First-principles data

## rhabdophane-type NdPO₄
r2SCAN results
cell volume: 279.4 Å³
number of formula units Z: 3

## Pb₇MgZr₈O₂₄ (space group P1)
B3LYP results
cell volume: 599.2 Å³
number of atoms in the cell: 40

## MnPtBe₂ (space group P4/mmm)
r2SCAN results
cell volume (4 atoms): 45.04 Å³

## LaTcRu (space group Imma)
r2SCAN results
cell volume (12 atoms): 232.3 Å³

## AuAg₂Cd (space group P3m1)
PBE results
cell volume: 74.71 Å³
number of atoms in the cell: 4

## Co₄HfNbSi₄ (space group Cmmm)
MACE-MPA-0 (machine-learned potential) results
cell volume: 260.1 Å³
number of formula units Z: 2

## rocksalt YSb (space group Fm3̄m)
r2SCAN+rVV10 results
cell volume (Z = 4): 236.5 Å³

## Ag₃NiF₆ (space group P2₁/c)
r2SCAN+U results
cell volume (Z = 2): 267.6 Å³
volume per atom: 13.38 Å³

## ordered Na₀.₇₅Li₀.₂₅GaTe₂ (space group P4̄)
r2SCAN+rVV10 results
cell volume: 518.7 Å³
number of atoms in the cell: 16

## ZrW₂Si₂ (space group P4/mbm)
r2SCAN results
cell volume (Z = 2): 156.3 Å³
volume per atom: 15.63 Å³

## AgInSiSe4 (space group I-4)
PBE0 results
cell volume (Z = 2): 366.3 Å³

## HfNbAlC (space group P-3m1)
SevenNet-l3i5 (machine-learned potential) results
cell volume (8 atoms): 126.6 Å³

## AgCrP2S6 (space group P2/c)
PBE results
cell volume (Z = 2): 477.4 Å³

## berlinite AlPO4 (space group P3121)
PET-MAD-S 1.6+D3(BJ) (machine-learned potential) results
cell volume: 227.7 Å³
number of formula units Z: 3
volume per atom: 12.65 Å³

## FeAsSe (space group P2₁/c)
PET-MAD-S 1.6 (machine-learned potential) results
cell volume: 188.9 Å³
number of formula units Z: 4

## Ga₂Al₃Bi₅ (space group I4̄m2)
r2SCAN+SOC results
cell volume: 648.1 Å³
number of formula units Z: 2

## trigonal Mg₃Bi₂
PBE+D3 results
cell volume: 137.8 Å³
number of atoms in the cell: 5

## WPtNi (space group I4mm)
PBEsol results
cell volume (6 atoms): 81.53 Å³

## In₃Ga₃P₅Sb (space group Pm)
PBE results
cell volume (Z = 1): 300.2 Å³

## SrPtSn₃ (space group I4mm)
r2SCAN results
cell volume: 262.8 Å³
number of atoms in the cell: 10

## Ti₇CoSi₈ (space group Pm)
MACE-MPA-0 (machine-learned potential) results
cell volume (16 atoms): 228.8 Å³

## K₄Na₂AsBi (space group P6̄m2)
HSE06 results
cell volume: 288.7 Å³
number of atoms in the cell: 8

## Zn₃CdS₄ (space group Pm)
PBEsol results
cell volume: 328.4 Å³
number of formula units Z: 2

## ZrTcGe (space group P6̄2m)
PBEsol results
cell volume (9 atoms): 146.8 Å³
volume per atom: 16.31 Å³

## SnV4Ge5 (space group I-4)
PBEsol results
cell volume: 353.9 Å³
number of formula units Z: 2

## CsInBr₂ (space group C2/c)
PBEsol results
cell volume: 651.2 Å³
number of formula units Z: 4

## WNi₂Si₃ (space group Pmc2₁)
PBE results
cell volume (Z = 2): 156.7 Å³
volume per atom: 13.06 Å³

## TiVGe2Si2 (space group C2)
r2SCAN results
cell volume (12 atoms): 169.9 Å³
volume per atom: 14.16 Å³

## Pt3S2O2Te2 (space group Cm)
PBEsol results
cell volume (Z = 2): 303.9 Å³
volume per atom: 16.88 Å³

## Zr2TaMo3 (space group P2/m)
r2SCAN results
cell volume (6 atoms): 107.2 Å³
volume per atom: 17.86 Å³

## Cs₂CdSnCl₆ (space group P4/mmm)
PET-OMAD-S (machine-learned potential) results
cell volume (10 atoms): 308.2 Å³

## Ga₃AlSb₄ (space group P3m1)
RPBE results
cell volume: 252.0 Å³
number of formula units Z: 1
volume per atom: 31.50 Å³